Calculated properties

Formula & Space group & Method & Remark & Result \\
\hline
As$_{2}$Te$_{2}$Se & R$\bar{3}$m & r2SCAN+D4 & - & density ρ 5.99 g/cm³; ΔE vs. competing phases 5 meV/atom \\
RhInSrO$_{4}$ & P2/c & r²SCAN & - & density ρ 5.99 g/cm³; crystal binding energy relative to isolated atoms 4.88 eV/atom \\
InGa3As3Bi & R3m & r²SCAN & - & density ρ 5.976 g/cm³; nearest-neighbor distance averaged over all atoms 2.537 Å; cell length a 4.167 Å; c lattice constant 42.00 Å; Bi-site bond length averaged over the 4 nearest neighbours 2.787 Å \\
amorphous Zn61Sn32Al7 oxide & - & r2SCAN+rVV10 & a learned potential made the glass & density ρ 5.91 g/cm³ \\
InCoCuO$_{4}$ & Cm & r2SCAN+U & - & density ρ 6.21 g/cm³; ΔE vs. competing phases 67 meV/atom \\
PtHo$_{2}$Ge$_{6}$ & Cmce & r²SCAN & - & density ρ 9.06 g/cm³; ΔE vs. competing phases -10 meV/atom; density of states at the Fermi energy 0.17 per eV per atom \\
In$_{4}$CaTe$_{3}$ & I4/mcm & HSEsol & - & density ρ 6.25 g/cm³; ΔE vs. competing phases 95 meV/atom \\
CsTe3I & P2 & r²SCAN & - & density ρ 4.44 g/cm³; ΔE vs. competing phases 59 meV/atom; crystal binding energy relative to isolated atoms 2.40 eV/atom \\